ThCr2Si2-type BaNi2As2 by r²SCAN → heat capacity Cv at 50 K 49.5 J/(mol K), heat capacity Cv at 100 K 87.5 J/(mol K), heat capacity Cv at 200 K 112.5 J/(mol K), heat capacity Cv at 298 K 119.0 J/(mol K), heat capacity Cv at 600 K 123.0 J/(mol K), heat capacity Cv at 1000 K 124.0 J/(mol K)
Hf2ZrAl (P4/mmm) by r²SCAN → convex hull distance ΔE_hull 31 meV/atom, atomisation energy per atom 5.76 eV per atom, density of states at the Fermi level 0.77 per eV per atom, Sommerfeld constant without mass enhancement 7.24 mJ/(mol K²), calculated density 9.65 g/cm^3, formation energy with SOC -0.260 eV per atom
MoNiAg2Al6 (Amm2), ε_[100] = -1%, uniaxial by PBEsol+DMFT → γ 6.62 mJ/(mol K²)
SrNb2O5 (P2/m) by PET-MAD, harmonic, on a structure that the potential relaxed and DFT didn't → first phononic band gap edge ratio from a machine-learned interatomic potential (upper/lower, 1 when there is no gap) 1, ZPE (MLIP) 57.9 meV/atom, S_vib (298 K, MLIP) 176.0 J/(mol K)
AgSb2S4 (C2/c) by r²SCAN → convex hull distance ΔE_hull 81 meV/atom, atomisation energy per atom 3.00 eV per atom, density of states at the Fermi level 0.35 per eV per atom, Sommerfeld constant without mass enhancement 5.74 mJ/(mol K²), calculated density 4.67 g/cm^3, formation energy with SOC -0.169 eV per atom
TiCo2As2 (P-3m1), ε_[1-100] = +0.5%, uniaxial by PBEsol+DMFT → γ 14.370 mJ/(mol K²)
MoNi4P (P2_1/m) by PET-OMat, harmonic, on a structure that the potential relaxed and DFT didn't → first phononic band gap edge ratio from a machine-learned interatomic potential (upper/lower, 1 when there is no gap) 1.13, ZPE (MLIP) 40.0 meV/atom, S_vib (298 K, MLIP) 163.8 J/(mol K)
Fe2AlB2 MAB phase, ε_[100] = +1.2%, uniaxial by PBEsol+DMFT → γ 29.190 mJ/(mol K²)
TiNbSe4 (P2/m) by r²SCAN+rVV10 → convex hull distance ΔE_hull 28 meV/atom, atomisation energy per atom 4.88 eV per atom, density of states at the Fermi level 0.42 per eV per atom, Sommerfeld constant without mass enhancement 5.94 mJ/(mol K²), calculated density 5.73 g/cm^3
ReNi2Pd2Cu3 (P4mm) by PBEsol+DMFT → γ 26.056 mJ/(mol K²)
Ba2Au2Bi (Immm) by r²SCAN+rVV10 → convex hull distance ΔE_hull 63 meV/atom, atomisation energy per atom 3.79 eV per atom, density of states at the Fermi level 0.35 per eV per atom, Sommerfeld constant without mass enhancement 4.05 mJ/(mol K²), calculated density 9.46 g/cm^3, formation energy with SOC -0.846 eV per atom
La2Pd2PAsO2 (P4mm) by PBEsol+DMFT → γ 5.800 mJ/(mol K²)
Ag2Au4Ga (Cmmm) by r²SCAN → convex hull distance ΔE_hull 60 meV/atom, atomisation energy per atom 3.24 eV per atom, density of states at the Fermi level 0.28 per eV per atom, Sommerfeld constant without mass enhancement 4.55 mJ/(mol K²), calculated density 13.93 g/cm^3, formation energy with SOC -0.060 eV per atom
Mo6PtAg (Pm-3) by PBEsol+DMFT → γ 16.400 mJ/(mol K²)
YRh2CuB (P4/mmm) by r²SCAN → convex hull distance ΔE_hull 60 meV/atom, atomisation energy per atom 5.62 eV per atom, density of states at the Fermi level 0.29 per eV per atom, Sommerfeld constant without mass enhancement 3.40 mJ/(mol K²), calculated density 8.52 g/cm^3
LiAcPt2Sn2 (P-3m1) by r²SCAN → convex hull distance ΔE_hull 0.0 meV/atom, atomisation energy per atom 4.75 eV per atom, density of states at the Fermi level 0.52 per eV per atom, Sommerfeld constant without mass enhancement 7.32 mJ/(mol K²), calculated density 10.6 g/cm^3, formation energy with SOC -0.899 eV per atom
SnGe3O8 (Cmmm) by PET-OMAD-S (machine-learned potential) → lowest optical phonon frequency at Γ (imaginary shown as negative) 105.9 1/cm, average linear thermal expansion coefficient at 300 K 5.614 ppm/°C, Grüneisen coefficient at a temperature of 300 K 1.176, heat capacity Cp at 300 K 216.2 J/(mol K), S at 298.15 K 186.7 J/(mol K)
tetragonal lanthanum dicarbide (LaC2) (I4/mmm) by r²SCAN, quasi-harmonic to first order, at constant pressure, with the electrons' part, if any → r2SCAN isobaric heat capacity at 300 K 60.0 J/(mol K)
SrYAu2Ge2 (P-3m1) by r²SCAN → convex hull distance ΔE_hull 8 meV/atom, atomisation energy per atom 4.25 eV per atom, density of states at the Fermi level 0.68 per eV per atom, Sommerfeld constant without mass enhancement 9.66 mJ/(mol K²), calculated density 8.49 g/cm^3, formation energy with SOC -0.848 eV per atom
TaNbWMn (Imm2) by PBEsol+DMFT → γ 6.608 mJ/(mol K²)
Ca5Ag2Zn (I4/mcm) by r²SCAN → convex hull distance ΔE_hull 0.0 meV/atom, atomisation energy per atom 2.44 eV per atom, density of states at the Fermi level 0.67 per eV per atom, Sommerfeld constant without mass enhancement 12.72 mJ/(mol K²), calculated density 3.38 g/cm^3
Y2Fe3Al9 (Cmcm) by r²SCAN → convex hull distance ΔE_hull 59 meV/atom, atomisation energy per atom 4.26 eV per atom, density of states at the Fermi level 0.48 per eV per atom, Sommerfeld constant without mass enhancement 16.0 mJ/(mol K²), calculated density 4.30 g/cm^3
Ti7Se12 (P-1) by r²SCAN → convex hull distance ΔE_hull 7 meV/atom, atomisation energy per atom 4.65 eV per atom, density of states at the Fermi level 0.40 per eV per atom, Sommerfeld constant without mass enhancement 17.9 mJ/(mol K²), calculated density 5.21 g/cm^3
LiMn4O8 (P212121) by r²SCAN+U → vibrational contribution to the entropy at 50 K 6 J/(mol K), vibrational contribution to the entropy at 100 K 29 J/(mol K), vibrational contribution to the entropy at 200 K 101 J/(mol K), vibrational contribution to the entropy at 298 K 179 J/(mol K), vibrational contribution to the entropy at 600 K 367 J/(mol K), vibrational contribution to the entropy at 1000 K 523 J/(mol K)
Si7Ge (I-42m) by r²SCAN → lowest optical phonon frequency at Γ (imaginary shown as negative) 138.9 1/cm, average linear thermal expansion coefficient at 300 K 2.880 ppm/°C, Grüneisen coefficient at a temperature of 300 K 0.497, heat capacity Cp at 300 K 161.36 J/(mol K), S at 298.15 K 161.44 J/(mol K)
Sc3SeS2 (P6_3/mmc) by a learned potential, harmonic, at constant volume, without any electrons' part, on a structure that the potential relaxed and DFT didn't → lattice specific heat Cv at 298 K (harmonic phonons, ML potential) 135.0 J/(mol K)
ScCuRhSi2 (I-4m2) by PBEsol+DMFT → γ 7.740 mJ/(mol K²)
NbS (P-6m2) by PBEsol+DMFT → γ 3.452 mJ/(mol K²)
Mg5VO6 (C2/m) by r²SCAN+U → vibrational contribution to the entropy at 50 K 2 J/(mol K), vibrational contribution to the entropy at 100 K 18 J/(mol K), vibrational contribution to the entropy at 200 K 91 J/(mol K), vibrational contribution to the entropy at 298 K 168 J/(mol K), vibrational contribution to the entropy at 600 K 347 J/(mol K), vibrational contribution to the entropy at 1000 K 492 J/(mol K)
GaAsSeS3 (P1) by r²SCAN+rVV10 → vibrational contribution to the entropy at 50 K 24.6 J/(mol K), vibrational contribution to the entropy at 100 K 66.6 J/(mol K), vibrational contribution to the entropy at 200 K 136.8 J/(mol K), vibrational contribution to the entropy at 298 K 188.4 J/(mol K), vibrational contribution to the entropy at 600 K 286.8 J/(mol K), vibrational contribution to the entropy at 1000 K 361.8 J/(mol K)
Y2Ni4AuAs3 (P-4m2) by r²SCAN → convex hull distance ΔE_hull 87 meV/atom, atomisation energy per atom 4.64 eV per atom, density of states at the Fermi level 0.55 per eV per atom, Sommerfeld constant without mass enhancement 13.0 mJ/(mol K²), calculated density 8.57 g/cm^3, formation energy with SOC -0.752 eV per atom
Pt2Co5Ni3 (P3m1), at 20 GPa by PBEsol+DMFT → γ 160.4 mJ/(mol K²)